lanthanum manganese germanide (LaMn₆Ge₆) in Cmmm, orthorhombic; r2SCAN meta-GGA; ΔE_f: -0.24 eV/atom